First-principles data

V8N [P4_2/mnm, No. 136]; DFT-r2SCAN; unit cell volume: 222.8 Å³; number of formula units Z: 2